formula; symmetry; method; remark; result
Cu1 Hf3; Pm-3n, #223; r²SCAN; -; "number of electrons in occupied 5d states per Hf atom 3.2; normalized first moment of the occupied Hf 5d projected density of states about E_F -1.51 eV; number of electrons in occupied 3d states per Cu atom 9.6; normalized first moment of the occupied Cu 3d projected density of states about E_F -3.20 eV"
SiGe–a-Hf0.7Mg0.3O1.24N0.31 interface; -; dielectric-dependent PBE0; "a learned potential made the glass; this method failed its lab check"; theoretical energy gap of the insulator 4.770 eV